Simulation summary

- Cu2SiS3 (Cmc21): r²SCAN+rVV10 mass per unit volume 4.03 g/cm3, E_hull (compound itself excluded from the hull) 6 meV atom⁻¹, atomization energy per atom 4.27 eV per atom [experiment: density = 3.81 g/cm³ (high-temperature form)]
- amorphous germanium-silicon-antimony-tellurium (28 at.% Ge, 6 at.% Si, 7 at.% Sb and 59 at.% Te): r²SCAN+rVV10 (remark: a learned potential made the glass) dens. 5.34 g/cm3
- HgZnS2 (I-42d): r²SCAN+rVV10 mass per unit volume 6.18 g/cm3, E_hull (compound itself excluded from the hull) 25 meV atom⁻¹, atomization energy per atom 2.73 eV per atom
- MgSc2TaS6 (Imma, #74): r²SCAN+rVV10 mass per unit volume 3.82 g/cm3, E_hull (compound itself excluded from the hull) 41 meV atom⁻¹, atomization energy per atom 5.48 eV per atom
- ZrCoBi (F-43m, #216): DFT (r2SCAN) mass per unit volume 10.09 g/cm3, E_hull (compound itself excluded from the hull) -94 meV atom⁻¹, atomization energy per atom 4.65 eV per atom
- Hf2Zr2Ti (Cmcm): DFT (r2SCAN) mass per unit volume 8.89 g/cm3, E_hull (compound itself excluded from the hull) 73 meV atom⁻¹, atomization energy per atom 5.71 eV per atom, density of states at the Fermi energy 0.72 per eV per atom
- Mg2ZrSn (P4/mmm, #123): DFT (r2SCAN) mass per unit volume 5.07 g/cm3, E_hull (compound itself excluded from the hull) 13 meV atom⁻¹, atomization energy per atom 3.40 eV per atom, density of states at the Fermi energy 0.38 per eV per atom
- AgHg2InSe4 (Cm, #8): r²SCAN+rVV10 mass per unit volume 6.93 g/cm3, E_hull (compound itself excluded from the hull) 29 meV atom⁻¹, atomization energy per atom 2.61 eV per atom
- amorphous germanium-arsenic-tellurium-selenium (24 at.% Ge, 10 at.% As, 42 at.% Te and 24 at.% Se): r²SCAN+rVV10 (remark: a learned potential made the glass) dens. 4.95 g/cm3